Simulation summary

- CHfZr in P3m1: DFT-r2SCAN states at the Fermi level per eV per atom of its element (Hf 5d) 0.60, states at the Fermi level per eV per atom of its element (Zr 4d) 0.67, states at the Fermi level per eV per atom of its element (C 2p) 0.12